Within r2SCAN meta-GGA, K2Pt(CN)4Br2 (P2_1/c) is found to have a K0 of 14 GPa.
Within HSE06 hybrid DFT, ordered Pd4Te0.5S0.5 (P-4) is found to have a volume of 15.9 A^3/atom.